CaNb2O4 (Pbcm) | r2SCAN | Ca rms displacement from equilibrium along a, ⟨u_a²⟩^(1/2), at 298 K: 0.076 Å | root mean square displacement (RMSD) of Ca along the crystallographic b axis at 298 K: 0.060 Å | √⟨u_c²⟩ of Ca at 298 K: 0.081 Å | Nb rms displacement from equilibrium along a, ⟨u_a²⟩^(1/2), at 298 K: 0.044 Å | root mean square displacement (RMSD) of Nb along the crystallographic b axis at 298 K: 0.052 Å | √⟨u_c²⟩ of Nb at 298 K: 0.046 Å
NaBrO₂·3H₂O (#2) | r2SCAN+rVV10 | Br rms displacement from equilibrium along a, ⟨u_a²⟩^(1/2), at 298 K: 0.198 Å | root mean square displacement (RMSD) of Br along the crystallographic b axis at 298 K: 0.225 Å | √⟨u_c²⟩ of Br at 298 K: 0.167 Å | O rms displacement from equilibrium along a, ⟨u_a²⟩^(1/2), at 298 K: 0.178 Å | root mean square displacement (RMSD) of O along the crystallographic b axis at 298 K: 0.163 Å | √⟨u_c²⟩ of O at 298 K: 0.174 Å
gallium vanadate (#63) | r2SCAN | O rms displacement from equilibrium along a, ⟨u_a²⟩^(1/2), at 298 K: 0.081 Å | root mean square displacement (RMSD) of O along the crystallographic b axis at 298 K: 0.080 Å | √⟨u_c²⟩ of O at 298 K: 0.080 Å
NiCu₃ (#65) | r2SCAN | Ni rms displacement from equilibrium along a, ⟨u_a²⟩^(1/2), at 298 K: 0.072 Å | root mean square displacement (RMSD) of Ni along the crystallographic b axis at 298 K: 0.072 Å | √⟨u_c²⟩ of Ni at 298 K: 0.074 Å | Cu rms displacement from equilibrium along a, ⟨u_a²⟩^(1/2), at 298 K: 0.074 Å | root mean square displacement (RMSD) of Cu along the crystallographic b axis at 298 K: 0.074 Å | √⟨u_c²⟩ of Cu at 298 K: 0.074 Å
Sr2WN3 (P-1) | r2SCAN | Sr rms displacement from equilibrium along a, ⟨u_a²⟩^(1/2), at 298 K: 0.099 Å | root mean square displacement (RMSD) of Sr along the crystallographic b axis at 298 K: 0.084 Å | √⟨u_c²⟩ of Sr at 298 K: 0.090 Å | W rms displacement from equilibrium along a, ⟨u_a²⟩^(1/2), at 298 K: 0.071 Å | root mean square displacement (RMSD) of W along the crystallographic b axis at 298 K: 0.066 Å | √⟨u_c²⟩ of W at 298 K: 0.068 Å
Na4CoTeO6 (P2/c) | r2SCAN+U | Te rms displacement from equilibrium along a, ⟨u_a²⟩^(1/2), at 298 K: 0.063 Å | root mean square displacement (RMSD) of Te along the crystallographic b axis at 298 K: 0.059 Å | √⟨u_c²⟩ of Te at 298 K: 0.058 Å | O rms displacement from equilibrium along a, ⟨u_a²⟩^(1/2), at 298 K: 0.080 Å | root mean square displacement (RMSD) of O along the crystallographic b axis at 298 K: 0.079 Å | √⟨u_c²⟩ of O at 298 K: 0.079 Å
CdAlSbS (#160) | r2SCAN+rVV10 | √⟨u_c²⟩ of Cd at 298 K: 0.118 Å | u_rms of Cd perpendicular to c at 298 K: 0.136 Å | √⟨u_c²⟩ of Al at 298 K: 0.108 Å | u_rms of Al perpendicular to c at 298 K: 0.107 Å | √⟨u_c²⟩ of Sb at 298 K: 0.106 Å | u_rms of Sb perpendicular to c at 298 K: 0.102 Å
Sr₆Y₂Al₄O₁₅ (#5) | r2SCAN | Sr rms displacement from equilibrium along a, ⟨u_a²⟩^(1/2), at 298 K: 0.096 Å | root mean square displacement (RMSD) of Sr along the crystallographic b axis at 298 K: 0.109 Å | √⟨u_c²⟩ of Sr at 298 K: 0.086 Å | Y rms displacement from equilibrium along a, ⟨u_a²⟩^(1/2), at 298 K: 0.065 Å | root mean square displacement (RMSD) of Y along the crystallographic b axis at 298 K: 0.067 Å | √⟨u_c²⟩ of Y at 298 K: 0.069 Å
MgMnIn₄S₈ (#160) | r2SCAN | √⟨u_c²⟩ of Mg at 298 K: 0.106 Å | u_rms of Mg perpendicular to c at 298 K: 0.108 Å | √⟨u_c²⟩ of Mn at 298 K: 0.100 Å | u_rms of Mn perpendicular to c at 298 K: 0.129 Å | √⟨u_c²⟩ of In at 298 K: 0.111 Å | u_rms of In perpendicular to c at 298 K: 0.105 Å
La2CoGaO6 (R-3) | r2SCAN+U | √⟨u_c²⟩ of La at 298 K: 0.070 Å | u_rms of La perpendicular to c at 298 K: 0.070 Å | √⟨u_c²⟩ of Co at 298 K: 0.052 Å | u_rms of Co perpendicular to c at 298 K: 0.053 Å | √⟨u_c²⟩ of Ga at 298 K: 0.059 Å | u_rms of Ga perpendicular to c at 298 K: 0.060 Å
Na₃WO₄F (#62) | r2SCAN | O rms displacement from equilibrium along a, ⟨u_a²⟩^(1/2), at 298 K: 0.157 Å | root mean square displacement (RMSD) of O along the crystallographic b axis at 298 K: 0.151 Å | √⟨u_c²⟩ of O at 298 K: 0.131 Å | F rms displacement from equilibrium along a, ⟨u_a²⟩^(1/2), at 298 K: 0.104 Å | root mean square displacement (RMSD) of F along the crystallographic b axis at 298 K: 0.122 Å | √⟨u_c²⟩ of F at 298 K: 0.121 Å
Sr2LuIrO6 (P21/c) | r2SCAN | Sr rms displacement from equilibrium along a, ⟨u_a²⟩^(1/2), at 298 K: 0.088 Å | root mean square displacement (RMSD) of Sr along the crystallographic b axis at 298 K: 0.093 Å | √⟨u_c²⟩ of Sr at 298 K: 0.088 Å | Lu rms displacement from equilibrium along a, ⟨u_a²⟩^(1/2), at 298 K: 0.060 Å | root mean square displacement (RMSD) of Lu along the crystallographic b axis at 298 K: 0.060 Å | √⟨u_c²⟩ of Lu at 298 K: 0.060 Å